SrBaSeTe (R3m, #160) | PBEsol | mean electron mass 0.37 electron masses
HgAg2TlF8 (F222, #22) | r2SCAN | volume 14.1 Å³ per atom